First-principles data

Compound; Symmetry; Functional; Remark; Result
CdMgSeTe; R3m; hybrid DFT (HSE06); -; computed band gap 1.8 eV
Al3AsInSb3; R3m; DFT (r2SCAN); doubtful: the gap is so narrow that the bands may be inverted; mean electron effective mass 0.08 m_e